Simulation summary

Td-WTe2 contact to single-layer MoSSe (S side down) / r²SCAN+rVV10 with HSE06 band edges (remark: this method failed a lab check: a barrier's change between two contacts, against spectra) / ΦBn: 0.251 eV / ΦBp: 1.696 eV
a-Ti0.7Hf0.3O1.71N0.19/InGaP2 interface / r²SCAN with hybrid band edges (remark: a learned potential made the glass; this method failed its lab check) / electron injection barrier: 0.681 eV / hole injection barrier: 1.821 eV
TaPd2 contact on 4H-SiC(000-1) / r²SCAN with HSE06 band edges (remark: this method failed its lab check) / ΦBn: 1.24 eV / ΦBp: 1.90 eV
Pt2Si contact on Si(001), with segregated Hf / r²SCAN with HSE06 band edges (remark: this method failed its lab check) / ΦBn: 0.41 eV / ΦBp: 0.71 eV
W(100) contact to single-layer MoTe2 / r²SCAN+rVV10 with HSE06 band edges (remark: the sheet didn't stay whole; this method failed a lab check: a barrier's change between two contacts, against spectra) / ΦBn: 0.708 eV / ΦBp: 0.668 eV
Er3Si5 contact on 6H-SiC(000-1) / r²SCAN with HSE06 band edges (remark: this method failed its lab check; 4f levels left out) / ΦBn: 1.75 eV / ΦBp: 1.16 eV
ZrPt3 on GaN(000-1) / r²SCAN with HSE06 band edges (remark: this method failed its lab check) / ΦBn: 1.49 eV / ΦBp: 1.66 eV
cubic Li(110) on rhombohedral B(10-11) / r²SCAN+rVV10 with HSE06 band edges (remark: this method failed a lab check: a barrier's change between two metals on one substrate) / ΦBn: 1.25 eV / ΦBp: 0.798 eV
PtGe2 contact on GaN(000-1) / r²SCAN with HSE06 band edges (remark: this method failed its lab check) / ΦBn: 0.98 eV / ΦBp: 2.17 eV
LaPd3 contact on InAlAs2(001) / r²SCAN with HSE06 band edges (remark: this method failed its lab check) / ΦBn: 0.44 eV / ΦBp: 0.92 eV
hexagonal YCu5(10-10) on tetragonal Sr4P2O(101) / r²SCAN+rVV10 with HSE06 band edges (remark: this method failed a lab check: a barrier's change between two metals on one substrate) / ΦBn: 0.65 eV / ΦBp: 1.26 eV
monolayer MoTe2 on Ag(111) / r²SCAN+rVV10 with HSE06 band edges (remark: this method failed a lab check: a barrier's change between two contacts, against spectra) / ΦBn: 0.431 eV / ΦBp: 0.945 eV
Ir2Si contact on Si(001), with segregated Zn / r²SCAN with HSE06 band edges (remark: this method failed its lab check) / ΦBn: 0.67 eV / ΦBp: 0.45 eV
cubic ErSb(100) on cubic YPtSb(100) / r²SCAN+rVV10 with HSE06 band edges (remark: this method failed a lab check: a barrier's change between two metals on one substrate; 4f levels left out) / ΦBn: 0.84 eV / ΦBp: -0.20 eV
VS2 contact to single-layer α-In2Se3 (octahedral In down) / r²SCAN+rVV10 with HSE06 band edges (remark: this method failed a lab check: a barrier's change between two contacts, against spectra) / ΦBn: 0.206 eV / ΦBp: 1.332 eV
amorphous La0.9Si0.1O1.55 on Si / r²SCAN with hybrid band edges (remark: a learned potential made the glass; this method failed its lab check) / electron injection barrier: 1.986 eV / hole injection barrier: 2.338 eV
cubic Ti3InN(111) on hexagonal Si3N4(10-10) / r²SCAN+rVV10 with HSE06 band edges (remark: this method failed a lab check: a barrier's change between two metals on one substrate) / ΦBn: 3.20 eV / ΦBp: 2.59 eV
Ag(001) on top of LaInO3(100) / r²SCAN+rVV10 with HSE06 band edges / ΦBn: 1.61 eV
B substituting for Si at the TiSi(101)/Si(001) interface, 1.69×10¹⁴/cm² / r2SCAN (remark: a lone dopant may differ; an idealized interface; this method failed its lab check) / electron barrier height: 0.47 eV / p-type Schottky barrier height: 0.31 eV
IrGa contact on 6H-SiC(0001) / r²SCAN with HSE06 band edges (remark: this method failed its lab check) / ΦBn: 1.34 eV / ΦBp: 1.57 eV
rhombohedral Ti2O3(01-12) on hexagonal AlN(11-20) / r²SCAN+rVV10 with HSE06 band edges (remark: this method failed a lab check: a barrier's change between two metals on one substrate) / ΦBn: 2.13 eV / ΦBp: 3.52 eV
hexagonal Mo2GaC(0001) on orthorhombic BiVO4(001) / r²SCAN+rVV10 with HSE06 band edges (remark: this method failed a lab check: a barrier's change between two metals on one substrate) / ΦBn: 0.377 eV / ΦBp: 3.17 eV
cubic Pd(110) on cubic AlSb(110), fit 2 / r²SCAN+rVV10 with HSE06 band edges (remark: this method failed a lab check: a barrier's change between two metals on one substrate) / ΦBn: 1.11 eV / ΦBp: 0.444 eV
Pmn21 WTe2(001) on F-43m BeSe(110) / r²SCAN+rVV10 with HSE06 band edges (remark: this method failed a lab check: a barrier's change between two metals on one substrate) / ΦBn: 1.64 eV / ΦBp: 1.70 eV